Calculated properties

[r²SCAN] rhombohedral sodium terbium selenide NaTbSe2 (No. 166): volume of the conventional unit cell (hexagonal axes, 12 atoms) = 307.9 Å³
[PBEsol] CdZnTe2 (P3m1): volume of the conventional unit cell = 124.2 Å³, number of atoms in the cell = 4, volume per atom = 31.05 Å³
[PBEsol] monoclinic scandium indium gallium nitride ScIn2GaN4 (No. 12): volume of the conventional unit cell (16 atoms) = 183.9 Å³
[PET-OMat-S (machine-learned potential)] monoclinic sodium copper arsenide Na5CuAs2 (No. 12): volume of the conventional unit cell = 369.7 Å³, number of formula units Z = 2
[r²SCAN] tetragonal Pt5GeP (No. 123): volume of the conventional unit cell = 107.2 Å³, number of atoms in the cell = 7, volume per atom = 15.31 Å³
[r²SCAN] cubic palladium indium boride Pd6In2B (No. 225): volume of the conventional unit cell (36 atoms) = 545.0 Å³, volume per atom = 15.14 Å³
[r²SCAN] monoclinic V2WSi3Ge3 (No. 5): volume of the conventional unit cell = 246.8 Å³, number of formula units Z = 2
[r²SCAN] orthorhombic titanium tantalum boride TiTa3B4 (No. 25): volume of the conventional unit cell = 88.32 Å³, number of formula units Z = 1
[r²SCAN0] rock-salt RbF (Fm-3m): volume of the conventional unit cell = 176.7 Å³, number of atoms in the cell = 8
[MS2] rhombohedral Sc-Hf-Pt compound ScHfPt6 (No. 166): volume of the conventional unit cell (hexagonal axes) = 747.8 Å³, number of atoms in the cell = 48
[r²SCAN] rhombohedral lithium gold bismuth chloride LiAu2BiCl6 (No. 148): volume of the conventional unit cell (hexagonal axes) = 734.9 Å³, number of formula units Z = 3, volume per atom = 24.50 Å³
[PBEsol] monoclinic magnesium mercury zinc oxide MgHgZn2O4 (No. 8): volume of the conventional unit cell = 209.5 Å³, number of atoms in the cell = 16
[r²SCAN] rhombohedral Zr8W16O63Se (No. 146): volume of the conventional unit cell (hexagonal axes, Z = 3) = 4694 Å³
[HSE06] tetragonal Sc-Fe-Zn compound Sc4FeZn3 (No. 123): volume of the conventional unit cell = 143.2 Å³, number of formula units Z = 1
[PBEsol] orthorhombic Zr-Co-Ga compound ZrCoGa2 (No. 63): volume of the conventional unit cell (16 atoms) = 238.9 Å³
[PBEsol] trigonal cesium thallium titanium fluoride CsTlTiF6 (No. 156): volume of the conventional unit cell = 159.8 Å³, number of formula units Z = 1
[Buckingham (force field)] trigonal titanium oxide TiO2 (No. 152): volume of the conventional unit cell = 192.6 Å³, number of formula units Z = 3, volume per atom = 21.40 Å³
[r²SCAN] orthorhombic sodium manganese nitride Na2MnN2 (No. 72): volume of the conventional unit cell = 259.6 Å³, number of atoms in the cell = 20, volume per atom = 12.98 Å³
[MACE-MPA-0 (machine-learned potential)] tetragonal Ta-Ni-Al-Ga compound Ta2Ni4Al3Ga3 (No. 139): volume of the conventional unit cell (24 atoms) = 325.5 Å³
[PBEsol] L10 PdPt: volume of the conventional unit cell = 29.44 Å³, number of formula units Z = 1
[PBEsol] monoclinic Ca-Y-Au-Li compound CaYAu2Li2 (No. 8): volume of the conventional unit cell (12 atoms) = 246.8 Å³, volume per atom = 20.57 Å³
[r²SCAN] orthorhombic SiS2 (Ibam): volume of the conventional unit cell = 318.6 Å³, number of formula units Z = 4
[PBE] orthorhombic indium antimonide InSb (No. 63): volume of the conventional unit cell = 704.2 Å³, number of atoms in the cell = 24
[r²SCAN+rVV10] Cs2MgHgBr6 (Fm-3m): volume of the conventional unit cell (40 atoms) = 1296 Å³